Crystal & Symmetry & Functional & Result \\
\hline
NbCoSi & P4/nmm, #129 & r²SCAN & plasma energy 2.65 eV; root mean square (RMS) electron velocity on the Fermi surface 3.01 ×10⁵ m/s; product of electrical resistivity ρ and carrier mean free path λ 22.3 ×10⁻¹⁶ Ω m²; smallest principal plasma frequency 2.35 eV; plasma frequency along the direction where it is highest 2.79 eV; ρλ along the most favorable axis 20.7 ×10⁻¹⁶ Ω m² \\
Zr3FeZn2 & Cmmm, #65 & r²SCAN & plasma energy 2.49 eV; root mean square (RMS) electron velocity on the Fermi surface 2.84 ×10⁵ m/s; product of electrical resistivity ρ and carrier mean free path λ 24.3 ×10⁻¹⁶ Ω m²; smallest principal plasma frequency 2.11 eV; plasma frequency along the direction where it is highest 2.72 eV; ρλ along the most favorable axis 20.2 ×10⁻¹⁶ Ω m² \\
FeAlIrO6 & P-31c, #163 & r2SCAN+U & plasma energy 0.47 eV; root mean square (RMS) electron velocity on the Fermi surface 1.20 ×10⁵ m/s; product of electrical resistivity ρ and carrier mean free path λ 324 ×10⁻¹⁶ Ω m²; smallest principal plasma frequency 0.39 eV; plasma frequency along the direction where it is highest 0.50 eV; ρλ along the most favorable axis 293 ×10⁻¹⁶ Ω m² \\
Ag4Au3Sn2 & C2/m, #12 & r²SCAN & plasma energy 6.58 eV; root mean square (RMS) electron velocity on the Fermi surface 10.0 ×10⁵ m/s; product of electrical resistivity ρ and carrier mean free path λ 12.0 ×10⁻¹⁶ Ω m²; smallest principal plasma frequency 5.85 eV; plasma frequency along the direction where it is highest 7.20 eV; ρλ along the most favorable axis 10.4 ×10⁻¹⁶ Ω m² \\
SrIrGa3 & I4mm & r²SCAN & plasma energy 5.30 eV; root mean square (RMS) electron velocity on the Fermi surface 6.78 ×10⁵ m/s; product of electrical resistivity ρ and carrier mean free path λ 12.6 ×10⁻¹⁶ Ω m²; smallest principal plasma frequency 4.39 eV; plasma frequency along the direction where it is highest 5.70 eV; ρλ along the most favorable axis 10.8 ×10⁻¹⁶ Ω m² \\
MnRhPtGa & Pmmm, #47 & r²SCAN & plasma energy 4.02 eV; root mean square (RMS) electron velocity on the Fermi surface 5.60 ×10⁵ m/s; product of electrical resistivity ρ and carrier mean free path λ 18.1 ×10⁻¹⁶ Ω m²; smallest principal plasma frequency 3.17 eV; plasma frequency along the direction where it is highest 5.29 eV; ρλ along the most favorable axis 10.6 ×10⁻¹⁶ Ω m² \\
Ca2PtCu3Ga4 & P-4m2 & r²SCAN & plasma energy 5.56 eV; root mean square (RMS) electron velocity on the Fermi surface 7.13 ×10⁵ m/s; product of electrical resistivity ρ and carrier mean free path λ 12.0 ×10⁻¹⁶ Ω m²; smallest principal plasma frequency 3.36 eV; plasma frequency along the direction where it is highest 6.38 eV; ρλ along the most favorable axis 9.16 ×10⁻¹⁶ Ω m² \\
La3Mg2Pd3In & Amm2 & r²SCAN & plasma energy 3.11 eV; root mean square (RMS) electron velocity on the Fermi surface 3.70 ×10⁵ m/s; product of electrical resistivity ρ and carrier mean free path λ 20.0 ×10⁻¹⁶ Ω m²; smallest principal plasma frequency 2.29 eV; plasma frequency along the direction where it is highest 4.06 eV; ρλ along the most favorable axis 12.2 ×10⁻¹⁶ Ω m² \\
Rh2ZrSb & P63/mmc, #194 & r²SCAN & plasma energy 4.07 eV; root mean square (RMS) electron velocity on the Fermi surface 4.38 ×10⁵ m/s; product of electrical resistivity ρ and carrier mean free path λ 15.1 ×10⁻¹⁶ Ω m²; smallest principal plasma frequency 2.35 eV; plasma frequency along the direction where it is highest 4.71 eV; ρλ along the most favorable axis 11.7 ×10⁻¹⁶ Ω m² \\
Cu3ZrTe4 & P-43m, #215 & r2SCAN+rVV10 & plasma energy 2.43 eV; root mean square (RMS) electron velocity on the Fermi surface 2.86 ×10⁵ m/s; product of electrical resistivity ρ and carrier mean free path λ 24.7 ×10⁻¹⁶ Ω m² \\
Sr3La3YTe8 & R-3m, #166 & r2SCAN+rVV10 & plasma energy 2.65 eV; root mean square (RMS) electron velocity on the Fermi surface 5.41 ×10⁵ m/s; product of electrical resistivity ρ and carrier mean free path λ 38.2 ×10⁻¹⁶ Ω m²; smallest principal plasma frequency 2.57 eV; plasma frequency along the direction where it is highest 2.69 eV; ρλ along the most favorable axis 37.9 ×10⁻¹⁶ Ω m² \\
Ca3CuIn3Sn2 & P-62m & r²SCAN & plasma energy 3.23 eV; root mean square (RMS) electron velocity on the Fermi surface 6.87 ×10⁵ m/s; product of electrical resistivity ρ and carrier mean free path λ 34.1 ×10⁻¹⁶ Ω m²; smallest principal plasma frequency 3.06 eV; plasma frequency along the direction where it is highest 3.54 eV; ρλ along the most favorable axis 26.1 ×10⁻¹⁶ Ω m² \\
Pd8Au2As & P4/mmm, #123 & r²SCAN & plasma energy 3.71 eV; root mean square (RMS) electron velocity on the Fermi surface 3.65 ×10⁵ m/s; product of electrical resistivity ρ and carrier mean free path λ 15.3 ×10⁻¹⁶ Ω m²; smallest principal plasma frequency 3.34 eV; plasma frequency along the direction where it is highest 3.88 eV; ρλ along the most favorable axis 13.9 ×10⁻¹⁶ Ω m² \\
NiRh3Ir & P-1, #2 & r²SCAN & plasma energy 5.11 eV; root mean square (RMS) electron velocity on the Fermi surface 3.26 ×10⁵ m/s; product of electrical resistivity ρ and carrier mean free path λ 6.88 ×10⁻¹⁶ Ω m²; smallest principal plasma frequency 4.88 eV; plasma frequency along the direction where it is highest 5.39 eV; ρλ along the most favorable axis 6.40 ×10⁻¹⁶ Ω m² \\
YPdCu4 & P-6m2, #187 & r²SCAN & plasma energy 5.14 eV; root mean square (RMS) electron velocity on the Fermi surface 5.29 ×10⁵ m/s; product of electrical resistivity ρ and carrier mean free path λ 11.2 ×10⁻¹⁶ Ω m²; smallest principal plasma frequency 4.28 eV; plasma frequency along the direction where it is highest 6.52 eV; ρλ along the most favorable axis 7.85 ×10⁻¹⁶ Ω m² \\
Ag6PdF12 & R-3, #148 & r²SCAN & plasma energy 0.75 eV; root mean square (RMS) electron velocity on the Fermi surface 0.83 ×10⁵ m/s; product of electrical resistivity ρ and carrier mean free path λ 79.6 ×10⁻¹⁶ Ω m²; smallest principal plasma frequency 0.70 eV; plasma frequency along the direction where it is highest 0.77 eV; ρλ along the most favorable axis 74.1 ×10⁻¹⁶ Ω m² \\